Q: What does DFT (r2SCAN) give for SrLaPd₂ [P2₁/m, monoclinic]?
A: The plasma frequency is 3.46 eV, the r.m.s. Fermi speed is 4.50 ×10⁵ m/s, the product of resistivity and mean free path is 19.8 ×10⁻¹⁶ Ω m², the lowest plasma frequency ω_p is 3.19 eV, the maximum Drude plasma frequency is 3.76 eV and the product of bulk resistivity and mean free path (ρ_0λ) along the optimal axis is 17.5 ×10⁻¹⁶ Ω m².